Calculated properties

Crystal	Space group	Method	Result
Sc6Ge2SiTe3	C2/m	r²SCAN	ρλ along the worst axis 65.1 ×10⁻¹⁶ Ω m²
Ba2Ir2Ga2B	C2/m	r²SCAN	ρλ along the worst axis 27.3 ×10⁻¹⁶ Ω m²
ordered Ta0.75Nb0.25V2	P3m1	r²SCAN	ρλ along the worst axis 23.2 ×10⁻¹⁶ Ω m²
YHf2In4	I4/mmm	r²SCAN	ρλ along the worst axis 25.2 ×10⁻¹⁶ Ω m²
La2PtAl3	R-3m	r²SCAN	ρλ along the worst axis 18.1 ×10⁻¹⁶ Ω m²
AgZn	Cmmm	r²SCAN	ρλ along the worst axis 8.99 ×10⁻¹⁶ Ω m²
Zr6SnBi2	P-62m	r²SCAN	ρλ along the worst axis 62.0 ×10⁻¹⁶ Ω m²
BaZr5N7	Cmcm	r²SCAN	ρλ along the worst axis 220 ×10⁻¹⁶ Ω m²
Sr2IrSn8	P4/mmm	r²SCAN	ρλ along the worst axis 47.8 ×10⁻¹⁶ Ω m²
Ti5NbSn2	I4/mmm	r²SCAN	ρλ along the worst axis 22.8 ×10⁻¹⁶ Ω m²; spin polarization of the current 1 %
YSc2SnC	P4/mmm	r²SCAN	ρλ along the worst axis 22.1 ×10⁻¹⁶ Ω m²
La3RhPd	P21/c	r²SCAN	ρλ along the worst axis 39.9 ×10⁻¹⁶ Ω m²
Y3Zn8In	R3m	r²SCAN	ρλ along the worst axis 31.6 ×10⁻¹⁶ Ω m²
BaIr2Ga2	Fddd	r²SCAN	ρλ along the worst axis 509 ×10⁻¹⁶ Ω m²
ZrNi6Si4	P-6m2	r²SCAN	ρλ along the worst axis 19.4 ×10⁻¹⁶ Ω m²
SrRh2As2	P2_1/c	r²SCAN	ρλ along the worst axis 63.7 ×10⁻¹⁶ Ω m²